Computed values

* LaOH in F-43m, no. 216: DFT (LDA) volume of the conventional unit cell 173.6 Å³, number of atoms in the cell 12
* Sr2LuAsO6 in Fm-3m: DFT-r2SCAN conventional cell volume 505.6 Å³, number of formula units Z 4
* Bi2SrBaS5 in Cm, no. 8: DFT-r2SCAN unit-cell volume (Z = 2) 531.6 Å³
* MoTaTi2Si4 in Pmm2, no. 25: vdW-DF-cx volume of the conventional unit cell 119.6 Å³, number of atoms in the cell 8
* Ni2CoFe5 in I4/mmm, no. 139: MACE-MPA-0 (machine-learned potential) volume of the unit cell 186.2 Å³, number of formula units Z 2
* Mo3TaHf4Ge4 in Pm, no. 6: DFT-r2SCAN cell volume (Z = 1) 207.2 Å³
* In2Mg in C2/c, no. 15: PET-MAD-S 1.6 (machine-learned potential) (remark: doubtful) conventional cell volume 284.6 Å³, number of atoms in the cell 12, volume per atom 23.71 Å³
* SnPbRb4Ge2 in I-4, no. 82: r²SCAN+rVV10 cell volume (Z = 8) 2403 Å³